r2SCAN gives SrMgAu$_{2}$Zn [I$\bar{4}$m2, No. 119] a ρλ product along the least favorable axis of 19.9 ×10⁻¹⁶ Ω m².